Computed values

cubic Na3Sb (space group Fm-3m) / r²SCAN+rVV10 / conventional cell volume 409.8 Å³ / number of formula units Z 4 / volume per atom 25.61 Å³